{"formula": "Cl1 F3 Re1", "sg": "P-1", "xc": "hybrid DFT (HSE06)", "computed bandgap [eV]": 2.53}
{"formula": "C1 Cs1 K1 N2", "sg": "Cm", "xc": "DFT (r2SCAN)", "computed bandgap [eV]": 3.30}
{"formula": "Cr1 F1 In1 O4", "sg": "C2/m", "xc": "DFT (r2SCAN)", "computed bandgap [eV]": 2.73}
{"formula": "Ta4V5CrGe2", "sg": "Amm2", "xc": "DFT (r2SCAN)", "computed bandgap [eV]": 0.00}